formula & symmetry & case & functional & remark & result \\
\hline
Ga27As26N & P1, #1 & N-on-Ga antisite defect (NGa), site 1a at 0.26 0.52 0.93 & r2SCAN with HSE06 band edges & further charges may be stable & N_unpaired (q = +1) 1; N_unpaired (q = 0) 0.00; N_unpaired (q = -1) 1; N_unpaired (q = -2) 0.00 \\
Hg4SeTe3 & P3m1 & - & SevenNet-l3i5+D3(BJ) (machine-learned potential) & - & cell volume per atom 34 Å³/atom \\
TiV3Pb2Ge2 & P3m1 & - & DFT-LDA & - & net magnetic moment μ 0.0 μB/atom \\
AlIn3NP3 & Cm, #8 & +3.6% shear strain between [100] and [010] & GFN1-xTB (tight binding) & - & lowest optical phonon frequency at Γ (imaginary shown as negative) 44.44 cm-1 \\
BiUTiO6 & P-31c, #163 & - & r2SCAN+U & - & calculated minimum direct band gap 2.01 eV; calculated Eg (with SOC) 1.61 eV \\
In4BNP4 & R3m & - & PET-OMat-S+D3(BJ) (machine-learned potential) & - & cell volume per atom 21 Å³/atom \\
Mg23OsMo8O48 & R3, #146 & - & hybrid DFT (HSE06) & - & ΔEf -2.4 eV atom⁻¹ \\
Ca2Pt4GaGe3 & P-4m2, #115 & - & DFT (r2SCAN) & - & N_3d(EF) of Ca in states/(eV·Ca atom) 0.39; N_5d(EF) of Pt in states/(eV·Pt atom) 0.45; N_4s(EF) of Ga in states/(eV·Ga atom) 0.047; N_4p(EF) of Ga in states/(eV·Ga atom) 0.42; N_4s(EF) of Ge in states/(eV·Ge atom) 0.039; N_4p(EF) of Ge in states/(eV·Ge atom) 0.49 \\
NbMo5 & P2/m, #10 & - & MS-B86bl & - & DOS near EF (about ±0.4 eV) 0.536 states/eV per atom \\
ordered GaSe0.5S0.5 & - & Sb dopant on a Se site (SbSe) in a sheet, 1 in 8 & DFT (r2SCAN) & - & substitution energy E_sub 2.4 eV \\
iron thiogallate (FeGa2S4) & I-4, #82 & - & hybrid DFT (HSE06) & - & calculated minimum direct band gap 3.05 eV \\
BaCaCuTe3 & Cmcm, #63 & - & r2SCAN+rVV10 & - & N_5d(EF) of Ba in states/(eV·Ba atom) 0.12; N_3d(EF) of Ca in states/(eV·Ca atom) 0.12; N_3d(EF) of Cu in states/(eV·Cu atom) 0.54; N_5s(EF) of Te in states/(eV·Te atom) 0.006; N_5p(EF) of Te in states/(eV·Te atom) 0.77 \\
Pd2AgSn2 & P-3m1, #164 & - & DFT (r2SCAN) & - & shortest Pd–Sn bond length 2.70 angstrom; shortest Pd–Ag bond length 2.81 angstrom \\
TlCuHfSe3 & Cmcm, #63 & - & DFT (r2SCAN) & - & Tl 6s orbital occupancy per atom 1.9; occupied Tl 6s band center relative to the valence band maximum -5.21 eV; Tl 6p orbital occupancy per atom 0.9; Cu 3d orbital occupancy per atom 9.7; occupied Cu 3d band center relative to the valence band maximum -2.51 eV; Hf 5d orbital occupancy per atom 2.7 \\
Zr3Ni2Ga6 & Pmmn, #59 & - & DFT (r2SCAN) & - & ΔEf -0.6 eV atom⁻¹ \\
ScZr2Fe3 & P4/mmm, #123 & - & DFT (r2SCAN) & - & ⟨V_Bader⟩(Sc) 11.3 Å^3; ⟨V_Bader⟩(Zr) 14.7 Å^3; ⟨V_Bader⟩(Fe) 19.2 Å^3 \\